DFT results

Task: estimate the r2SCAN+rVV10 result for monoclinic Th(NO3)2(OH)2·2H2O (C2/c).
Answer: electron effective mass 6.40 electron masses

Task: estimate the r2SCAN meta-GGA result for BaLu2O4 (Fd-3m).
Answer: electron effective mass 0.41 electron masses

Q: What does rVV10 give for beta-O (R-3m) ((0001) in-plane biaxial strain of +2%, no out-of-plane cell relaxation)?
A: The electron effective mass is 3.12 electron masses.

Task: estimate the HLE16 result for SbInO3 (Pnma).
Answer: electron effective mass 0.92 electron masses

Q: What does r2SCAN+rVV10 give for monoclinic YUS4 (C2/m)?
A: The electron effective mass is 12.00 electron masses.

Task: estimate the TASK result for orthorhombic Mg2PtO4 (Cmmm).
Answer: electron effective mass 1.16 electron masses

Task: estimate the r2SCAN+U result for KFeCr2O8 (P-3).
Answer: electron effective mass 3.10 electron masses

Task: estimate the r2SCAN+rVV10 result for cubic K2Po (Fm-3m).
Answer: electron effective mass 0.27 electron masses

Q: What does r2SCAN meta-GGA give for trigonal ordered Cd0.125Hg0.375Zn0.5S (P3m1)?
A: The electron effective mass is 0.12 electron masses.

Task: estimate the HSE06+D3(BJ) result for Sb2S2Te (R3m).
Answer: electron effective mass 0.50 electron masses

Q: What does r2SCAN+rVV10 give for Ag2ScAlSe4 (Pmn21)?
A: The electron effective mass is 1.70 electron masses.

Task: estimate the r2SCAN+rVV10 result for Cs2LiAgSe2 (Ibam).
Answer: electron effective mass 0.28 electron masses

Task: estimate the HSE06 hybrid DFT result for M-type LuTaO4 (C2/c) (+1% biaxial strain in the (001) plane) (remark: doubtful).
Answer: electron effective mass 1.43 electron masses

Task: estimate the r2SCAN+U result for BiMnO3 (P21/c).
Answer: electron effective mass 1.10 electron masses

Task: estimate the r2SCAN+rVV10 result for Sr6As2PCl3 (C2/m).
Answer: electron effective mass 0.46 electron masses

Task: estimate the r2SCAN+U result for orthorhombic YU2O6 (Imm2).
Answer: electron effective mass 5.00 electron masses

Task: estimate the r2SCAN meta-GGA result for CsTlGeO4 (P21/m).
Answer: electron effective mass 0.45 electron masses

Task: estimate the r2SCAN+U result for cubic VMoF6 (Fm-3m).
Answer: electron effective mass 4.10 electron masses

Q: What does r2SCAN+rVV10 give for hexagonal Sr(SH)Br (P63mc)?
A: The electron effective mass is 0.66 electron masses.

Task: estimate the r2SCAN+rVV10 result for NaCaBi (P-62m).
Answer: electron effective mass 0.11 electron masses

Q: What does r2SCAN meta-GGA give for monoclinic Gd2W3O12?
A: The electron effective mass is 2.20 electron masses.

Q: What does r2SCAN meta-GGA give for trigonal CdCrPuO6 (P-31c)?
A: The electron effective mass is 9.50 electron masses.

Q: What does r2SCAN meta-GGA give for rhombohedral ZnAlPTe (R3m)?
A: The electron effective mass is 0.35 electron masses.

Q: What does HISS give for orthorhombic CuGaSTe (I212121)?
A: The electron effective mass is 0.19 electron masses.

Q: What does r2SCAN+rVV10 give for CuBr-IV?
A: The electron effective mass is 0.27 electron masses.
When CuBr (zincblende, F-43m) is measured, the electron mass is 0.2 m_e.

Task: estimate the r2SCAN+rVV10 result for cubic Cs2PbCl6 (Fm-3m).
Answer: electron effective mass 0.50 electron masses

Q: What does r2SCAN+rVV10 give for orthorhombic Zn(NH3)2Cl2 (Ima2)?
A: The electron effective mass is 0.42 electron masses.

Q: What does HSE06+D3 give for HgB2C8N8 (P-3m1) (at 1 GPa)?
A: The electron effective mass is 1.22 electron masses.

Q: What does r2SCAN+U+rVV10 give for rhombohedral Rb2SrMnI6 (R-3)?
A: The electron effective mass is 6.70 electron masses.

Q: What does r2SCAN meta-GGA give for orthorhombic Mg5OSe4 (Immm)?
A: The electron effective mass is 0.22 electron masses.

Task: estimate the r2SCAN+U result for LiMgCrF6 (P-31c).
Answer: electron effective mass 18.00 electron masses

Q: What does r2SCAN+rVV10 give for RbKAu4P2 (I-4m2)?
A: The electron effective mass is 0.40 electron masses.